{"compound": "Pt₅Se₄ (001)/CdZnTe₂ (100) [zincblende (110)] interface", "method": "r2SCAN+rVV10", "minimum interfacial distance [Å]": 2.68, "interface dipole (ID) [eV]": 0.297}
{"compound": "FeSn (0001)/SrMg₂Sb₂ (0001) interface", "method": "r2SCAN+rVV10", "minimum interfacial distance [Å]": 2.69, "interface dipole (ID) [eV]": 1.70}
{"compound": "Cmcm NiB(010) on I4/mmm Sr4P2O(001)", "method": "r2SCAN+rVV10", "minimum interfacial distance [Å]": 2.38, "interface dipole (ID) [eV]": 2.60}
{"compound": "P4/mmm MnAl(001) on I41md TaAs(001)", "method": "r2SCAN+rVV10", "minimum interfacial distance [Å]": 2.47}